Computed values

Crystal & Space group & Functional & Remark & Result \\
\hline
InAgO & P4/mmm, tetragonal & DFT (PBE) & - & conventional cell volume 54.61 Å³; number of atoms in the cell 3 \\
Mn$_{6}$Ge$_{2}$P & P$\bar{6}$2m, hexagonal & DFT (PBEsol) & doubtful: it relaxed to a cell whose proportions differ from the given one's by over 8% & conventional cell volume 107.1 Å³; number of formula units Z 1; volume per atom 11.90 Å³ \\
In2AlP3 & P3m1 & DFT (LDA) & - & conventional cell volume 139.1 Å³; number of formula units Z 1 \\
BST50 & Imm2, orthorhombic & BLYP & - & conventional cell volume (20 atoms) 268.2 Å³; volume per atom 13.41 Å³ \\
Y$_{10}$Sn$_{4}$C$_{3}$ & I4/mmm, tetragonal & DFT (r2SCAN) & - & conventional cell volume 833.0 Å³; number of atoms in the cell 34 \\
Zr4PdZn & P4/mmm & DFT (PBEsol) & - & conventional cell volume (Z = 1) 117.0 Å³ \\
CdHgO2 & P4/mmm & DFT (PBEsol) & - & conventional cell volume (4 atoms) 54.67 Å³; volume per atom 13.67 Å³ \\
TlPbSnTe$_{3}$ & P3m1, trigonal & r2SCAN+rVV10 & - & conventional cell volume 197.6 Å³; number of formula units Z 1 \\
TaNb$_{2}$CN$_{2}$ & P$\bar{6}$m2, hexagonal & DFT (PBE) & - & conventional cell volume 66.74 Å³; number of formula units Z 1 \\
Sc$_{6}$YBiO$_{12}$ & R$\bar{3}$, rhombohedral & hybrid DFT (HSE06) & - & conventional cell volume (hexagonal axes) 776.5 Å³; number of atoms in the cell 60 \\
CrOF & Pmmn, orthorhombic & DFT (r2SCAN) & - & conventional cell volume (Z = 2) 66.54 Å³ \\
Mg7Li & P-6m2 & DFT (PBEsol) & - & conventional cell volume 175.9 Å³; number of formula units Z 1 \\